r²SCAN run on Ba2AuAlO4 (P4/mmm) finished: volume of the unit cell = 124.5 Å³, number of atoms in the cell = 8
r2SCAN+rVV10 run on KAgO2 (Imma) finished: volume of the unit cell = 219.8 Å³, number of atoms in the cell = 16, volume per atom = 13.74 Å³
r²SCAN run on Zr4As3 (I-43d) finished: volume of the unit cell = 543.8 Å³, number of formula units Z = 4
r²SCAN run on MgNi6Ge6 (P6/mmm) finished: volume of the unit cell (13 atoms) = 171.6 Å³